DFT results

| Compound | Space group | Theory | Effective mass of electrons in the (001) plane [m₀] |
|---|---|---|---|
| LiPaAsN | P4/nmm | r2SCAN | 0.64 |